Calculations on a neutral Cl vacancy defect in Cs3Zr7BCl20 (space group R-3c) (under chlorine-rich conditions) with r2SCAN+rVV10 yield an E_f of 3.8 eV. With r2SCAN meta-GGA, we obtain for a neutral La vacancy defect in La3CuSnS7 (lanthanum copper tin sulfide) (space group P63) (under lanthanum-rich conditions) an E_f of 9.3 eV. Calculations on neutral antisite Al on the Pt sublattice in Co-Pt-Ni-Al compound Co2PtNiAl4 (space group R-3m) (32-site supercell, all Δμ = 0 relative to the elemental phases) with DFT (PBEsol) yield an E_f of 2.3 eV. With r2SCAN meta-GGA, we obtain for a neutral Sr vacancy defect in cubic Laves phase SrPt2 (under strontium-rich conditions) an E_f of 2.0 eV. With r2SCAN meta-GGA, we obtain for a neutral Y vacancy (site 2 of 3) in Y6ScGaN8 (space group R-3m) (48-atom cell, from the pure elements) an E_f of 9.5 eV. Calculations on a neutral Ca vacancy defect (site 1 of 2) in Ba-Sr-Ca compound Ba5Sr4Ca4 (space group P-1) (26-site supercell, all Δμ = 0 relative to the elemental phases) with HSE06 hybrid DFT (remark: doubtful: it includes the strain energy of another functional's geometry) yield an E_f of 0.7 eV. Calculations on a neutral F vacancy defect (site 1 of 3) in LaZnF5 (lanthanum zinc fluoride) (space group C2/c) (28-site supercell, all Δμ = 0 relative to the elemental phases) with SevenNet-0 (machine-learned potential) yield an E_f of 4.5 eV. Calculations on a neutral F interstitial in Rb2OsF6 (rubidium osmium fluoride) (space group P-3m1) (27-site supercell, all Δμ = 0 relative to the elemental phases) with r2SCAN meta-GGA (remark: doubtful: the cells may differ in a second way, such as a distortion that only some of them made, so their differences needn't come from the stated change) yield an E_f of -1.9 eV. With r2SCAN meta-GGA, we obtain for a neutral Cu vacancy defect in Cu2GeTeS2 (space group Imm2) (under copper-rich conditions) an E_f of 0.2 eV. With r2SCAN+rVV10, we obtain for a neutral B vacancy defect in Y2Pt2Pd4B (yttrium platinum palladium boride) (space group I4/mmm) (36-site supercell, all Δμ = 0 relative to the elemental phases) an E_f of -0.1 eV. With r2SCAN meta-GGA, we obtain for a neutral Sb vacancy defect in A15 Ta3Sb (under antimony-rich conditions) (remark: ends as Ta on Sb's site beside a vacancy of Ta) an E_f of 3.4 eV. Calculations on a neutral Ge vacancy (site 4 of 5) in Sn3Ge5 (space group Cm) (32-atom cell, Ge-rich) with HSE06 hybrid DFT (remark: doubtful: it includes the strain energy of another functional's geometry) yield an E_f of 1.9 eV.